[PET-MAD, by classical dynamics] LiF (space group Fm-3m), element: Li, temperature: 800, vacancies: 0 (remark: an upper limit): log10 D*(Li) at 800 K (value or upper limit, perfect crystal, universal-potential MD) = -8.11 cm²/s, log ionic conductivity log₁₀ σ_Li at 800 K, or its upper bound, from universal-potential MD simulations of the ideal crystal = -2.99 S/cm